First-principles data

monoclinic Al3Sc2Y3N8 [Cm]; PET-OMat-S (machine-learned potential); volume of the unit cell (32 atoms): 401.4 Å³
orthorhombic silicon carbide (SiC) [Pnnm]; SevenNet-0 (machine-learned potential); cell volume V: 86.71 Å³; number of atoms in the cell: 8
trigonal InMoNbC [P-3m1]; DFT (PBEsol); unit-cell volume: 119.2 Å³; number of formula units Z: 2
trigonal Ag2PdY3 [P-3m1]; PET-OMAD-S (machine-learned potential); unit cell volume: 132.7 Å³; number of formula units Z: 1
Ti3MgC [Pm-3m]; LAK; unit cell volume (Z = 1): 78.43 Å³
diamond-cubic Ge [Fd-3m]; WC; volume of the conventional unit cell: 184.1 Å³; number of atoms in the cell: 8
monoclinic InSr3O [C2/c]; r²SCAN+rVV10; unit cell volume: 636.8 Å³; number of formula units Z: 4
monoclinic SnTaSe4 [P2/m]; optB88-vdW; unit cell volume: 157.5 Å³; number of formula units Z: 1
orthorhombic Al5Ga3 [Cmmm]; HSE06 hybrid DFT (remark: doubtful: it relaxed to a cell whose proportions differ from the given one's by over 8%); unit cell volume: 269.4 Å³; number of formula units Z: 2; volume per atom: 16.84 Å³
triclinic C12H20Cl2PdS2 [P-1]; r²SCAN+rVV10; cell volume V: 697.1 Å³; number of formula units Z: 2
hexagonal ArAs2 [P6_3/mmc]; r²SCAN+rVV10; volume of the unit cell (Z = 2): 178.1 Å³; volume per atom: 29.68 Å³
orthorhombic GaAlFe6Ge4 [Immm]; r2SCAN meta-GGA; volume of the conventional unit cell: 349.9 Å³; number of atoms in the cell: 24